Gd2In3Sn3 in #47; r2SCAN+rVV10; unit cell volume (Z = 1) 200.2 Å³
rock-salt SrS in Fm-3m; LDA; conventional cell volume 206.8 Å³; number of atoms in the cell 8
Al4GaN3O3 in #25; r²SCAN; volume of the conventional unit cell 126.6 Å³; number of formula units Z 1
CdIn2SiP4 in #121; r2SCAN+rVV10; conventional cell volume (16 atoms) 371.5 Å³
BaSiSe3 in C2/m; r2SCAN+rVV10; cell volume V (20 atoms) 566.0 Å³
InGa2P3 in #44; r²SCAN; cell volume V 263.4 Å³; number of formula units Z 2
La3Mg4Lu in #123; HSE06; unit-cell volume 241.6 Å³; number of formula units Z 1; volume per atom 30.21 Å³
Al2O3 in #160; rigid-ion Morse (force field); volume of the conventional unit cell (hexagonal axes) 131.8 Å³; number of atoms in the cell 15
CrMoN2 in #166; PBEsol (remark: not the ground state); cell volume (hexagonal axes, Z = 3) 110.9 Å³
MgSc2Pd3 in #123; HSE06; unit cell volume (6 atoms) 104.0 Å³
Sc5Zn4Al in #123; PBEsol; unit-cell volume (10 atoms) 181.5 Å³
Ti5Se3S in #8; MACE-MPA-0 (machine-learned potential); unit cell volume (18 atoms) 322.3 Å³
ScPtCuGa in #216; PBEsol; unit-cell volume (Z = 4) 241.8 Å³
W3SnS7Se in #156; rVV10; volume of the conventional unit cell (Z = 1) 240.0 Å³
InP in #187; GFN1-xTB (tight binding); cell volume 41.49 Å³; number of atoms in the cell 2
Ta2Te3 in P21/m; PET-OMat-S (machine-learned potential) (remark: doubtful: it relaxed to a cell whose proportions differ from the given one's by over 8%); unit cell volume (10 atoms) 293.6 Å³
LiInSe2 in I4/mcm; LDA; volume of the unit cell (16 atoms) 350.8 Å³
In3Al3Sb5As in #156; PET-OMAD-S (machine-learned potential); unit cell volume (12 atoms) 368.1 Å³
La4Pb3SiO4 in #107; MACE-MPA-0 (machine-learned potential); unit-cell volume 554.6 Å³; number of formula units Z 2
Sc2Cd3SnO8 in #8; SevenNet-0 (machine-learned potential); conventional cell volume (Z = 2) 404.5 Å³
Bi2Sb2S3Te3 in Pm; rVV10; unit cell volume 310.9 Å³; number of formula units Z 1; volume per atom 31.09 Å³
LaAg3Au in #11; r²SCAN; cell volume V 215.3 Å³; number of atoms in the cell 10
Sn6S5Se in #164; r²SCAN; cell volume (12 atoms) 298.7 Å³
rock salt KS; r²SCAN; unit cell volume 262.1 Å³; number of atoms in the cell 8